First-principles data

compound  space group  system  theory  RI  birefringence magnitude  observed
rocksalt CoO  Fm$\bar{3}$m  structure from r2SCAN with a Hubbard U correction  r2SCAN+U with independent particles and HSE06's gap, at long wavelengths  2.15  0.0205  refractive index 2.33 (B1, at 589 nm)